Ba<sub>3</sub>Al<sub>2</sub>Bi<sub>4</sub> (C2/c, no. 15)
functional: hybrid DFT (HSE06)
calculated VBM–CBM gap: 0.78 eV

NaBeAs (P6<sub>3</sub>/mmc, no. 194)
functional: DFT (r2SCAN)
convex hull distance ΔE<sub>hull</sub>: 0.0 meV/atom
cohesive energy per atom: 3.12 eV atom⁻¹
D<sub>calc</sub>: 3.17 g/cc
measured: density 3.16 g/cm³ (Ni2In type, directly measured density)

TaW<sub>2</sub>Mo (F-43m, no. 216)
functional: DFT (r2SCAN)
ε<sub>1</sub> at 633 nm: -3.6
imaginary part of the relative permittivity at 633 nm: 21

Mn<sub>3</sub>FePt<sub>4</sub> (P2/m, no. 10)
functional: PET-OMat-S (machine-learned potential)
heat of formation: -0.33 eV atom⁻¹

Ta<sub>4</sub>WCr (P4/mmm, no. 123), (110) facet, film thickness 6.7 Å
functional: DFT-PBEsol
γ<sub>surf</sub>: 2.92 J/m2

a-HfLaSrO<sub>x</sub>N<sub>y</sub> (Hf:La:Sr = 59:32:9, O:N = 70:30)
functional: r2SCAN+rVV10
remark: a learned potential made the glass
material density: 7.87 g/cc

Nb<sub>2</sub>OF<sub>8</sub> (P2/c, no. 13), F interstitial
functional: r2SCAN+rVV10 with HSE06 band edges
(0/+1) defect level above the top of the valence band: 1.66 eV
(0/+1) defect level below the bottom of the conduction band: 4.71 eV
(-1/0) defect level above the top of the valence band: 2.50 eV
(-1/0) defect level below the bottom of the conduction band: 3.87 eV

CrCoPt<sub>2</sub> (I4/mmm, no. 139)
functional: DFT (r2SCAN)
heat of formation: -0.27 eV atom⁻¹

La<sub>3</sub>Al<sub>4</sub> (Immm, no. 71)
functional: DFT (r2SCAN)
unscreened free-carrier plasma energy ħω_p: 2.08 eV
smallest principal Drude plasma energy ħω_p: 1.51 eV
lowest plasmon excitation energy: 12.00 eV
solar absorptance α<sub>s</sub> (opaque): 46 %
visible light transmittance of a 10 nm film: 25 %
spectral width of the indefinite-permittivity range: 0.00 eV

Li(NH<sub>3</sub>)I (Cmc2<sub>1</sub>, no. 36)
functional: GW (G₀W₀@r2SCAN)
calculated VBM–CBM gap: 6.83 eV

Mg<sub>3</sub>Zn<sub>4</sub>Te<sub>7</sub> (R3m, no. 160)
functional: DFT-PBEsol
m<sub>e</sub>*: 0.11 m₀

TlPuO<sub>3</sub>(SeO<sub>3</sub>) (P1, no. 1)
functional: r2SCAN shifted to the HSE06 gap
calculated onset–gap separation (E<sub>onset</sub> − E<sub>gap</sub>): 0.04 eV
direct absorption onset at α = 10 μm⁻¹: 2.69 eV
optical absorption coefficient for vertical transitions at a wavelength of 589 nm: 0.00 per μm
ideal solar conversion efficiency of a 0.5 micron thick PV cell without phonon-assisted absorption: 11.8 %

a-Se<sub>0.75</sub>Sb<sub>0.25</sub>
functional: r2SCAN+rVV10
remark: a learned potential made the glass
average coordination number: 2.39
per-atom formation energy: -0.0689 eV atom⁻¹

YMoN<sub>3</sub> (P2<sub>1</sub>/m, no. 11), for T = 300 K
functional: DFT (r2SCAN)
κ<sub>lat</sub>: 15 W m⁻¹ K⁻¹
κ<sub>L</sub> (isotopically pure): 15 W m⁻¹ K⁻¹
polycrystalline lattice thermal conductivity (100 nm grain size): 8.3 W m⁻¹ K⁻¹
phonon thermal diffusivity: 7.4 mm²/s
C<sub>V</sub>: 1.98 MJ/(m³ K)
anharmonic linewidth/frequency (heat-capacity-weighted, %): 1.3

Ta<sub>2</sub>V<sub>3</sub>Mo<sub>3</sub> (Immm, no. 71)
functional: DFT (r2SCAN)
tantalum electric field gradient (V<sub>zz</sub>): 5.56 ×10²¹ V/m²
EFG asymmetry (Ta): 0.08
Ta NQCC (absolute value): 426 MHz
highest Ta NQR frequency: 91.3 MHz

MoNiAs<sub>2</sub> (P6<sub>3</sub>/mmc, no. 194)
functional: DFT (r2SCAN)
average partial charge on molybdenum by Bader partitioning: 0.77 e
average partial charge on nickel by Bader partitioning: 0.13 e
average partial charge on arsenic by Bader partitioning: -0.45 e

V<sub>4</sub>Mn<sub>5</sub>Ga (P4/mmm, no. 123)
functional: DFT (r2SCAN)
largest sphere-integrated spin magnetic moment: 3.16 μ_B

ordered W<sub>0.375</sub>Mo<sub>0.625</sub> (C2, no. 5)
functional: EAM (force field)
minimum optical phonon frequency ω<sub>min</sub> at the Γ point (imaginary modes negative): 132.9 1/cm

A15 Mo3Si (Pm-3n)
functional: r2SCAN, from the Fermi surface
mean intraband plasma frequency: 5.75 eV

Ni<sub>4</sub>Cu<sub>2</sub>Zn<sub>3</sub> (C2/m, no. 12)
functional: DFT (r2SCAN)
bare plasma frequency ω<sub>pl</sub>: 5.01 eV
v<sub>F</sub>,rms: 4.11 ×10⁵ m/s
resistivity–mean free path product (ρλ): 9.19 ×10⁻¹⁶ Ω m²
lowest plasma frequency ω<sub>p</sub>: 4.71 eV
maximum Drude plasma frequency: 5.53 eV
ρλ product along the best axis: 8.47 ×10⁻¹⁶ Ω m²

Ca<sub>2</sub>Pd<sub>3</sub>PtSb<sub>4</sub> (P-4m2, no. 115)
functional: DFT (r2SCAN)
maximum ρλ over the transport axes: 27.9 ×10⁻¹⁶ Ω m²

Sr5CaO6 (C2/m)
functional: DFT (r2SCAN)
rms vibrational amplitude of strontium along a single axis at T = 298 K: 0.076 Å
rms vibrational amplitude of calcium along a single axis at T = 298 K: 0.082 Å
rms vibrational amplitude of oxygen along a single axis at T = 298 K: 0.087 Å

Cu2CdSnSe2S2 (C2), Sb on Sn's site
functional: r2SCAN with HSE06 band edges
emission linewidth at 300 K for hole capture by the 0 charge state: 0.22 eV

ZrAg<sub>5</sub> (C2/m, no. 12)
functional: DFT (r2SCAN)
average partial charge on zirconium by Bader partitioning: 1.21 e
average partial charge on silver by Bader partitioning: -0.24 e